{"formula": "Al3CuPtRh", "sg": "P4mm", "xc": "PBEsol", "density [g/cm³]": 9.090, "mean distance to the nearest neighbour [Å]": 2.585, "lattice constant a [Å]": 3.018, "lattice constant c [Å]": 8.875, "mean distance from the Cu site to its 8 nearest neighbours [Å]": 2.577}
{"formula": "Chevrel-phase Mo6YSe8", "xc": "r2SCAN, from the optical spectrum", "plasma energy of the free electrons [eV]": 1.25}
{"formula": "B2 AgLi", "xc": "LDA", "formation energy [eV per atom]": -0.2}
{"formula": "GaCoLa2O6", "sg": "R-3", "case": "temperature: 300", "xc": "Boltzmann equation in PET-MAD, on a structure that the potential relaxed and DFT didn't", "mean lattice thermal conductivity at 300 K by the Boltzmann equation in a learned potential [W/(m K)]": 2.55, "lattice thermal conductivity in its best direction at 300 K by the Boltzmann equation in a learned potential [W/(m K)]": 2.99, "lattice thermal conductivity in its worst direction at 300 K by the Boltzmann equation in a learned potential [W/(m K)]": 2.32, "ratio of the best direction's lattice thermal conductivity to the worst's at 300 K by the Boltzmann equation in a learned potential": 1.29, "mean lattice thermal conductivity with one isotope of each element at 300 K by the Boltzmann equation in a learned potential [W/(m K)]": 2.55, "mean width of the phonons, as a share of their frequency, at 300 K by the Boltzmann equation in a learned potential [%]": 3.8}
{"formula": "NbPO5 (niobyl phosphate)", "sg": "P1", "xc": "r²SCAN", "formation energy [eV per atom]": -2.7}
{"formula": "rocksalt baria", "xc": "r²SCAN", "formation energy [eV per atom]": -2.8, "observed": "formation enthalpy = -553.5 kJ/mol"}
{"formula": "LiI", "sg": "Fm-3m", "xc": "PBEsol", "lattice constant a [Å]": 5.902, "density [g/cm³]": 4.323, "mean distance to the nearest neighbour [Å]": 2.951, "shortest distance from I to its first shell of neighbours [Å]": 2.951, "longest distance from I to its first shell of neighbours [Å]": 2.951, "observed": "a = 6.026 Å (α, NaCl type, 298 K), density = 4.061 g/cm³ (NaCl structure, 298 K, X-ray density, X-ray diffraction)"}
{"formula": "Nb2CaPbO6", "sg": "P4/mmm", "xc": "SevenNet-0 (machine-learned potential)", "shear modulus (Hill average) [GPa]": 53.39, "Young's modulus (Hill average) [GPa]": 144.6, "elastic constant C11 [GPa]": 305.7, "elastic constant C12 [GPa]": 96.47, "elastic constant C13 [GPa]": 92.67, "elastic constant C33 [GPa]": 313.4}